{"compound": "ZrCoRhSn", "space_group": "F-43m", "method": "r²SCAN", "volume of the conventional unit cell [Å³]": 263.5, "number of atoms in the cell": 16}
{"compound": "MgYAlPb2", "space_group": "P3m1", "method": "PET-OMat-S (machine-learned potential)", "volume of the conventional unit cell (Z = 1) [Å³]": 138.8}